Calculated properties

a-Ge$_{23}$Si$_{38}$Se$_{39}$ (at.%)
functional: r²SCAN
remark: a learned potential made the glass
static relative permittivity ε$_r$: 12.056

double perovskite Ca$_2$CrReO$_6$
functional: r2SCAN+U
elastic modulus c$_{11}$: 282 GPa
elastic modulus c$_{12}$: 163 GPa
elastic modulus c$_{13}$: 110 GPa
elastic modulus c$_{22}$: 290 GPa
elastic modulus c$_{23}$: 109 GPa
elastic modulus c$_{33}$: 360 GPa

SrPd$_2$Sn$_2$ (I4/mmm)
functional: rev-vdW-DF2
formation energy: -0.5 eV atom⁻¹

hexagonal BN, Cl hopping between interstitial positions, charge state -1
functional: HSE
migration barrier in the (0 0 1) plane: 0.27 eV

LiErGe (P-62m)
functional: r²SCAN
Er 5d partial density of states at the Fermi level per eV per Er atom: 0.064
Ge 4s partial density of states at the Fermi level per eV per Ge atom: 0.001
Ge 4p partial density of states at the Fermi level per eV per Ge atom: 0.058

U2GaAl3 (R-3m)
functional: r²SCAN
average energy of a set of vacancies: 1.65 eV

Ta$_4$Nb$_4$V (I4/mmm)
functional: r²SCAN
formation energy: 0.0 eV atom⁻¹

GaGe$_3$Cl$_7$ (C2/m)
functional: r2SCAN + spin-orbit coupling
valence-band spin splitting: 0.00 meV
spin-splitting parameter α of the valence band: 0.00 eV Å
magnitude of the conduction-band spin splitting: 0.00 meV
spin-splitting coefficient α for conduction electrons: 0.00 eV Å

Na3PaF7 (Cm)
functional: r²SCAN
total magnetic moment per atom: 0.1 μB/atom

Ti$_2$Co$_2$Pt (Cmcm)
functional: r²SCAN
N(E$_F$): 0.42 per eV per atom

(H$_3$O)$_2$ZrF$_6$ (C2/c), conduction electrons
functional: r2SCAN + spin-orbit coupling
remark: The electrons are so heavy that they may hop rather than move in bands, which the calculation assumes
Seebeck coefficient α for a doping density of 1e+18/cm³ at room temperature: -831 μV/K
Seebeck coefficient α for a doping density of 1e+19/cm³ at room temperature: -632 μV/K
Seebeck coefficient α for a doping density of 1e+20/cm³ at room temperature: -433 μV/K
Seebeck coefficient α for a doping density of 1e+21/cm³ at room temperature: -229 μV/K

Ta2NbP (Cmcm)
functional: r²SCAN
principal EFG component V$_{zz}$ at the Ta site: -13.2 ×10²¹ V/m²
electric field gradient asymmetry η at the tantalum nucleus: 0.38
absolute value of eQV_zz/h at the tantalum nucleus: 1008 MHz
position of the highest-frequency peak in the tantalum NQR spectrum: 213 MHz
principal EFG component V$_{zz}$ at the Nb site: 4.96 ×10²¹ V/m²
electric field gradient asymmetry η at the niobium nucleus: 0.63

Cu$_2$Al (Cmcm)
functional: r²SCAN
width of the energy range where the principal components of Re ε differ in sign: 0.00 eV
mean interband ε″ (800–2500 nm): 15

C$_8$H$_{16}$O$_4$ (I4)
functional: r2SCAN+rVV10
m$_e$*: 2.00 m₀

MgTe (11-20)/La$_2$Zr$_2$O$_7$ (110) heterointerface
functional: r2SCAN+rVV10 with HSE06 band edges
band offset VBM(MgTe) − VBM(La$_2$Zr$_2$O$_7$): 2.01 eV
band offset CBM(MgTe) − CBM(La$_2$Zr$_2$O$_7$): -0.42 eV

orthorhombic Sr$_2$ScGaO$_5$, F$_\text{O}$ defect, site 8c at 0.01 0.75 0.25, in the growth that favours it most
functional: r2SCAN with HSE06 band edges
formation energy for E$_F$ in the middle of the band gap: -0.18 eV

LaRhGe (P2$_1$/c)
functional: r²SCAN
remark: metallic, and in good metals electrons carry most of the heat
B/G ratio: 3.32
compressional wave velocity: 3.75 km s⁻¹
transverse wave speed c$_T$: 1.74 km s⁻¹
mean sound speed: 1.96 km s⁻¹
θ$_D$: 209 K
minimum lattice thermal conductivity: 0.51 W/m·K

ordered TaSe$_{1.5}$Te$_{0.5}$ (P-6m2)
functional: r2SCAN+D3(BJ)
unit cell dimension a: 3.499 Å
unit-cell edge length c: 26.54 Å

CeMnCl$_6$ (C2/m)
functional: r2SCAN+U+rVV10
magnetisation μ$_{0M}$: 0.27 T

Ca$_2$HFCl$_2$ (P-4m2)
functional: SevenNet-0+D3(BJ) (machine-learned potential)
average volume per atom: 17 Å3/atom

MgCu$_5$ (Cmmm)
functional: r²SCAN
average Bader volume of Mg: 5.1 Å^3
average Bader volume of Cu: 13.9 Å^3

Th$_6$OsCl$_{15}$ (Im-3m)
functional: HSE
computed bandgap energy: 0.0 eV

NaIn$_2$I$_3$ (Immm)
functional: GW (G0W0 from PBEsol)
computed bandgap energy: 2.5 eV

YSc$_2$Ag (Pnma)
functional: r²SCAN
lightness (L*): 80
CIELAB a* (+ red, − green): -1
CIELAB yellow-blue coordinate b*: 5
chroma C*: 6

m-HfO$_2$, Si$_\text{Hf}$–Zr$_\text{Hf}$ center
functional: r²SCAN
(1+/0) thermodynamic transition level above the valence band edge: 0.11 eV
(0/1−) thermodynamic transition level above the valence band edge: 3.91 eV

Ga$_2$Al$_4$N$_3$As$_3$ (P3m1)
functional: GGA-PBEsol
formation energy: -0.4 eV atom⁻¹

Pd2AuIn (Fm-3m)
functional: r²SCAN
Pd 4d partial density of states at the Fermi level per eV per Pd atom: 0.26
Au 5d partial density of states at the Fermi level per eV per Au atom: 0.091
In 5s partial density of states at the Fermi level per eV per In atom: 0.071
In 5p partial density of states at the Fermi level per eV per In atom: 0.46

α-ZnCl$_2$, at 300 K
functional: r2SCAN+rVV10
lattice contribution to the thermal conductivity parallel to a: 0.95 W/m·K
κ$_L$,b: 0.95 W/m·K
κ$_{ph}$ ∥ c: 1.6 W/m·K

Rb2KGaBi2 (Ibam)
functional: r2SCAN + spin-orbit coupling
valence-band spin splitting: 0.00 meV
spin-splitting parameter α of the valence band: 0.00 eV Å
magnitude of the conduction-band spin splitting: 0.00 meV
spin-splitting coefficient α for conduction electrons: 0.00 eV Å

CuFeCl$_4$ (P-42c)
functional: r2SCAN+U+rVV10
hull distance: 72 meV per atom
mass per unit volume: 3.08 g/cm³

C-terminated Ti$_3$AlC (001) covered by Ce (001)
functional: r2SCAN+rVV10
work of separation: 2.50 J m-2
work of adhesion (capped at twice the metal surface energy): 2.50 J m-2
θ$_c$: 45 degrees
equilibrium interface separation d$_{eq}$: 2.23 Å

TiFeCoSi (F-43m), +1.5% biaxial strain in the (001) plane
functional: MACE-MPA-0 (machine-learned potential)
remark: without LO-TO splitting
ω$_{max}$(Γ): 349 1/cm